First-principles data

amorphous Zr₂₆.₆Sc₈.₃Hf₄.₈O₃₀.₈N₂₉.₆ | r²SCAN+rVV10 (remark: a learned potential made the glass) | vibrational entropy S_vib at room temperature 2.27 k_B per atom | zero-point energy per atom 68.5 meV atom⁻¹
amorphous Ti₁₅.₉Ta₉.₅Zr₆.₃O₆₈.₃ | r²SCAN+rVV10 (remark: a learned potential made the glass) | vibrational entropy S_vib at room temperature 2.21 k_B per atom | zero-point energy per atom 73.0 meV atom⁻¹
amorphous germanium-arsenic-selenium (41 at.% Ge, 25 at.% As and 34 at.% Se) | r²SCAN+rVV10 (remark: a learned potential made the glass) | vibrational entropy S_vib at room temperature 4.61 k_B per atom | zero-point energy per atom 28.0 meV atom⁻¹
amorphous silicon-tellurium (33 at.% Si and 67 at.% Te) | r²SCAN+rVV10 (remark: a learned potential made the glass) | vibrational entropy S_vib at room temperature 4.96 k_B per atom | zero-point energy per atom 31.0 meV atom⁻¹